{"formula": "Ca3Pd2As4", "sg": "C2/m", "xc": "r2SCAN+SOC", "average volume per atom [Å^3/atom]": 21.6}
{"formula": "HfNiCuIn", "sg": "F-43m", "xc": "MS0", "average volume per atom [Å^3/atom]": 15.2}
{"formula": "Sr3Ca2V3O13", "sg": "P21/m", "xc": "r2SCAN+U", "average volume per atom [Å^3/atom]": 14.7}
{"formula": "NbGe", "sg": "Immm", "case": "-0.75% uniaxial strain along [100]", "xc": "GGA-PBEsol", "average volume per atom [Å^3/atom]": 17.1}